When Li4Rh2HgSi (R3m, #160) is calculated with optB88-vdW, the unit-cell volume (hexagonal axes) is 337.8 Å³ and the number of atoms in the cell is 24. We ran rev-vdW-DF2 on B1 ferrous oxide and found that its unit-cell volume is 76.88 Å³, its number of atoms in the cell is 8 and its volume per atom is 9.610 Å³. When AlTeI (Pnnm) is calculated with r²SCAN+rVV10, the unit-cell volume is 431.3 Å³ and the number of formula units Z is 4. When InSeS (P2_1/c, #14) is calculated with MS-B86bl, the unit-cell volume is 332.0 Å³ and the number of formula units Z is 4. We ran PBEsol on NaVF3 (Imma, #74) and found that its unit-cell volume (20 atoms) is 247.8 Å³ and its volume per atom is 12.39 Å³. We ran r²SCAN+U on LiCrTiO4 (lithium chromium titanium oxide) (P-4m2, #115) and found that its unit-cell volume (28 atoms) is 289.2 Å³ and its volume per atom is 10.33 Å³. We ran PBEsol on LaTaO4 (lanthanum orthotantalate) (C2/c, #15) and found that its unit-cell volume (Z = 4) is 324.7 Å³. We ran r2SCAN on full-Heusler TiRu2Al and found that its unit-cell volume (Z = 4) is 223.0 Å³. When Sb4O4(SO4)(OH)2 (Pca2_1, #29) is calculated with r²SCAN+rVV10, the unit-cell volume (68 atoms) is 956.1 Å³ and the volume per atom is 14.06 Å³. When AuVS2 (R-3m, #166) is calculated with r2SCAN, the unit-cell volume (hexagonal axes) is 204.8 Å³, the number of formula units Z is 3 and the volume per atom is 17.07 Å³. We ran SOGGA on TaVNi6 (Pmm2, #25) and found that its unit-cell volume is 90.19 Å³, its number of formula units Z is 1 and its volume per atom is 11.27 Å³. When In7AlSb7As (Pm, #6) is calculated with PBE+D3, the unit-cell volume (16 atoms) is 547.6 Å³ and the volume per atom is 34.22 Å³. When Lu2GaAlO6 (C2/m, #12) is calculated with PBE, the unit-cell volume (20 atoms) is 228.6 Å³ and the volume per atom is 11.43 Å³. We ran r²SCAN+rVV10 on Mn4Fe2AlSi (P-4m2, #115) and found that its unit-cell volume (Z = 1) is 97.12 Å³. When NaIn2Cl3 (Immm, #71) is calculated with LDA, the unit-cell volume (12 atoms) is 313.9 Å³. When Zr6FeBi2 (P-62m, #189) is calculated with r2SCAN, the unit-cell volume is 200.9 Å³ and the number of atoms in the cell is 9.